First-principles data

| Crystal | Space group | Case | Theory | Remark | Result |
|---|---|---|---|---|---|
| Ge2ON2 | Cmc21 | point defect v_Ge | r2SCAN with HSE06 band edges | further charges may be stable | transition level above valence band (+2/+1) 1.18 eV; transition level below conduction band (+2/+1) 3.25 eV; transition level above valence band (+1/0) 1.52 eV; transition level below conduction band (+1/0) 2.91 eV; transition level above valence band (0/-2) 3.32 eV; transition level below conduction band (0/-2) 1.12 eV |
| P2N6H10S | P21/c | interstitial H | r2SCAN+rVV10 with HSE06 band edges | - | transition level above valence band (+1/-1) 3.14 eV; transition level below conduction band (+1/-1) 2.51 eV |